Simulation summary

* AuAg3 (space group P-6m2): MACE-MPA-0 (machine-learned potential) unit cell volume 71.93 Å³, number of formula units Z 1, volume per atom 17.98 Å³
* As1 Bi1 K2 Na4 (space group Pmm2): Hartree-Fock unit-cell volume (Z = 1) 290.1 Å³
* Sr2FeNbO6 (space group P4/mmm): PET-OMat-S (machine-learned potential) (remark: not the ground state) cell volume (10 atoms) 131.6 Å³
* Cl3 Zr1 (space group P6₃/mcm): rev-vdW-DF2 volume of the unit cell 211.0 Å³, number of formula units Z 2, volume per atom 26.38 Å³
* As1 In4 Sb3 (space group Amm2): DFT-r2SCAN cell volume (16 atoms) 536.2 Å³
* Ta5Ti2C6Si (space group R3m): DFT-r2SCAN cell volume (hexagonal axes, Z = 3) 492.5 Å³, volume per atom 11.73 Å³
* Co1 Ge1 Si1 (space group F-43m): N12 cell volume (12 atoms) 160.0 Å³, volume per atom 13.34 Å³
* C1 N1 Nb1 Ta1 (space group R3m): DFT-PBE cell volume (hexagonal axes) 132.5 Å³, number of formula units Z 3
* perovskite YGaO3 (space group Pnma): DFT-PBEsol unit-cell volume 218.5 Å³, number of formula units Z 4, volume per atom 10.92 Å³
* chalcopyrite CuInSe₂ (space group I-42d): r2SCAN+D4 unit-cell volume (Z = 4) 388.4 Å³
* Ge3N4 (space group I-43d): DFT-r2SCAN unit cell volume 315.3 Å³, number of formula units Z 4
* SrPb5Te6 (space group C2/m): DFT-r2SCAN cell volume V (Z = 2) 851.4 Å³
* Ge1 Si11 (space group P31m): PET-OMAD-S (machine-learned potential) unit cell volume (Z = 1) 242.6 Å³, volume per atom 20.22 Å³
* Fe8 In1 (space group I4/mmm): DFT-PBEsol volume of the unit cell (18 atoms) 215.5 Å³, volume per atom 11.97 Å³
* As1 In3 Se3 (space group Cm): r2SCAN+rVV10 cell volume V (Z = 2) 409.2 Å³, volume per atom 29.23 Å³
* Al3 In1 Sb4 (space group P-43m): DFT-r2SCAN unit cell volume 246.2 Å³, number of formula units Z 1, volume per atom 30.78 Å³
* H4Pb2CuO4Br2 (space group P4mm): PBE+U volume of the conventional unit cell (13 atoms) 211.8 Å³, volume per atom 16.29 Å³
* Li5 O1 P1 (space group P4/mmm): DFT (LDA) unit-cell volume 74.57 Å³, number of formula units Z 1
* GaAlTe2 (space group P-6m2): HSE06+D3 conventional cell volume 249.8 Å³, number of formula units Z 2
* Mg1 Nb1 Pt2 (space group I4/mmm): DFT-r2SCAN unit-cell volume (8 atoms) 129.1 Å³
* Cl1 O4 Pb1 Re1 (space group Pmn2₁): HSE06+D3 volume of the unit cell (14 atoms) 236.9 Å³
* C₂H₆Cd (space group P2₁/c): rVV10 unit cell volume (Z = 4) 371.2 Å³
* Bi1 S2 (space group C2/m): HSE06+D3 volume of the conventional unit cell (Z = 8) 578.8 Å³
* Nb2CoAlS2 (space group Pm): PET-OMat-S (machine-learned potential) volume of the conventional unit cell 92.77 Å³, number of atoms in the cell 6, volume per atom 15.46 Å³
* Ag1 Bi1 Br6 Rb2 (space group P4/mmm): DFT-PBEsol volume of the conventional unit cell 356.2 Å³, number of atoms in the cell 10
* Al2 As3 In3 P2 (space group R3m): DFT-HSE06 volume of the unit cell (hexagonal axes) 752.0 Å³, number of formula units Z 3, volume per atom 25.07 Å³
* ThPb (space group P213): DFT-r2SCAN unit cell volume (Z = 4) 252.9 Å³
* K1 Si1 Tl1 (space group P-6m2): PET-MAD-S 1.6 (machine-learned potential) unit cell volume (3 atoms) 95.86 Å³, volume per atom 31.95 Å³
* O6 Pd2 Sr1 (space group P-31m): PET-OMat-S (machine-learned potential) cell volume V 128.7 Å³, number of atoms in the cell 9
* BaTiF6 (space group Fm-3m): r2SCAN+U+rVV10 conventional cell volume (Z = 4) 707.8 Å³
* Nb1 O11 Ta3 Tl2 (space group C2/c): DFT-r2SCAN volume of the conventional unit cell 864.3 Å³, number of formula units Z 4
* Pd2In3 (space group P-3m1): PET-OMAD-S (machine-learned potential) unit cell volume (5 atoms) 98.15 Å³